{"formula": "Zr₅CoPb₃", "sg": "P6₃/mcm, No. 193", "xc": "r2SCAN meta-GGA", "states at Fermi level with spin-orbit coupling [per eV per atom]": 0.86}
{"formula": "La₃MnFeSb₃O₁₄", "sg": "R-3m, No. 166", "xc": "DFT (PBEsol)", "density of states within about 0.4 eV of the Fermi level [states/eV per atom]": 0.255, "spin polarisation near the Fermi level [%]": -25.72, "largest spin moment on one atom [μB]": 4.385}
{"formula": "Li₂BeZnAs₂", "sg": "I-42d, No. 122", "xc": "r2SCAN meta-GGA", "formation energy [eV/atom]": -0.57}
{"formula": "CoNi", "sg": "P-3m1, No. 164", "xc": "PBEsol+SOC", "density of states within about 0.2 eV of the Fermi level [states/eV per atom]": 1.033, "largest spin moment on one atom [μB]": 1.630, "largest orbital moment on one atom, in size [μB]": 0.069, "lab value": "CoNi (Fm-3m): ordered moment 1.8 μB (for Co, neutron diffraction)"}
{"formula": "Mg₂Ge₃O₈", "sg": "C2/m, No. 12", "case": "Fe substitutional on Mg, at the chemical potential limit most favorable to the defect", "xc": "r2SCAN with HSE06 band edges", "formation energy with Fermi level at valence band top (charge +2) [eV]": -3.60, "formation energy with Fermi level at valence band top (charge +1) [eV]": -2.85, "formation energy with Fermi level at valence band top (charge -1) [eV]": 6.42}
{"formula": "Ag3VSeS3", "sg": "R3m", "xc": "r2SCAN+rVV10 and r2SCAN", "strongest infrared line [cm-1]": 396, "strongest infrared line's intensity [km/mol]": 427, "total infrared intensity [km/mol]": 590, "highest polar longitudinal frequency [cm-1]": 407}
{"formula": "SrIn6Ga2", "sg": "P4/mmm", "xc": "r2SCAN meta-GGA", "electrons per atom (filled shells, In 5s)": 1.2, "band centre from the Fermi level (filled shells, In 5s) [eV]": -4.73, "electrons per atom (filled shells, In 5p)": 1.8, "band centre from the Fermi level (filled shells, In 5p) [eV]": -3.54, "electrons per atom (filled shells, Ga 4s)": 1.2, "band centre from the Fermi level (filled shells, Ga 4s) [eV]": -6.43}
{"formula": "La₃CoAl₂O₉", "sg": "P-3m1, No. 164", "xc": "r2SCAN+U", "electrons per atom (filled shells, La 5d)": 1.1, "band centre from the valence band top (filled shells, La 5d) [eV]": -2.75, "electrons per atom (filled shells, La 4f)": 0.2, "band centre from the valence band top (filled shells, La 4f) [eV]": -1.70, "electrons per atom (filled shells, Co 3d)": 7.1, "band centre from the valence band top (filled shells, Co 3d) [eV]": -2.08}
{"formula": "Rb₂GeOSe₂", "sg": "C2/m, No. 12", "xc": "HSE06 hybrid DFT", "calculated band gap [eV]": 3.32}
{"formula": "ZnAu₂(SO₄)₄", "sg": "Fdd2, No. 43", "xc": "r2SCAN meta-GGA", "electron density of states mass [m_e]": 19, "effective density of conduction states at 300 K [per cm³]": 2.1e+21, "distance to the next conduction band [eV]": 0.00, "hole mass [m_e]": 14, "hole density of states mass [m_e]": 8.5, "effective density of valence states at 300 K [per cm³]": 6.3e+20}
{"formula": "AgAlGeSe₄", "sg": "I-4, No. 82", "case": "electrons", "xc": "r2SCAN + spin-orbit coupling", "highest power factor over relaxation time (300 K) [×10¹⁰ W/(m K² s)]": 7.2, "highest power factor over relaxation time (600 K) [×10¹⁰ W/(m K² s)]": 21, "highest power factor over relaxation time (900 K) [×10¹⁰ W/(m K² s)]": 32}
{"formula": "Rb₃Ca₂BiO₆", "sg": "C2/m, No. 12", "xc": "r2SCAN shifted to the HSE06 gap", "refractive index at long wavelengths": 1.88, "electronic permittivity": 3.55, "refractive index at 589 nm": 1.94, "birefringence at long wavelengths": 0.055, "birefringence at 589 nm": 0.064, "Abbe number": 18}
{"formula": "TiVC₂", "sg": "Fd-3m, No. 227", "xc": "r2SCAN meta-GGA", "density [g/cm³]": 5.39, "energy above competing phases [meV/atom]": 24, "cohesive energy [eV/atom]": 6.91, "states at Fermi level [per eV per atom]": 0.37}
{"formula": "WNi₂Ir", "sg": "I-4m2, No. 119", "xc": "r2SCAN meta-GGA", "resistivity times mean free path along worst axis [×10⁻¹⁶ Ω m²]": 11.3}
{"formula": "wurtzite InN", "sg": "P6₃mc, No. 186", "xc": "r2SCAN meta-GGA", "rms displacement along one axis at 298 K (In) [Å]": 0.071, "rms displacement along one axis at 298 K (N) [Å]": 0.076}
{"formula": "Na2SnZrSe3S", "sg": "Pm", "xc": "rSCAN", "remark": "doubtful: it includes the strain energy of another functional's geometry", "formation energy [eV/atom]": -1.27}
{"formula": "NbAl₅", "sg": "Cm, No. 8", "xc": "r2SCAN meta-GGA", "density of states within about 0.2 eV of the Fermi level [states/eV per atom]": 0.352, "Drude plasma energy (mean over directions) [eV]": 5.632, "resistivity times mean free path, ρλ (mean over directions) [10⁻¹⁶ Ω m²]": 12.62}
{"formula": "Rb₄CuSi₂O₇", "sg": "P-1, No. 2", "xc": "r2SCAN meta-GGA", "isochoric specific heat at 298 K [J/(g K)]": 0.468}
{"formula": "La₅Ag₂Sb", "sg": "I4/mcm, No. 140", "xc": "r2SCAN meta-GGA", "magnetisation [T]": 0.068, "spin polarisation at Fermi level [%]": 2}
{"formula": "Mg₆Se₅S", "sg": "C2/m, No. 12", "xc": "r2SCAN meta-GGA", "hole Frohlich coupling": 2.29, "hole polaron binding [meV]": 95, "mean longitudinal polar phonon [meV]": 40}
{"formula": "In₃AlSe₆", "sg": "Cm, No. 8", "case": "Hg substitutional on In (4-fold site), 1 out of 12", "xc": "PET-OMat-S (machine-learned potential)", "remark": "doubtful: it includes the strain energy of another functional's geometry", "substitution energy [eV]": 1.59}
{"formula": "V3Se4", "sg": "P-1", "case": "+1.5% uniaxial strain along [100]", "xc": "DFT (PBEsol)", "calculated band gap [eV]": 0.00}
{"formula": "Pd2Zn3In", "sg": "P6/mmm", "xc": "r2SCAN meta-GGA", "shear modulus [GPa]": 31.6, "Young's modulus [GPa]": 87.0, "Poisson ratio": 0.38, "density [g/cm³]": 8.98, "hydrostatic bulk modulus [GPa]": 115, "universal anisotropy index": 1.4}
{"formula": "AgCu₂PS₄", "sg": "Pmn2₁, No. 31", "xc": "r2SCAN meta-GGA", "percent change of axes for 1 percent of volume (a)": 0.34, "percent change of axes for 1 percent of volume (b)": 0.39, "percent change of axes for 1 percent of volume (c)": 0.28}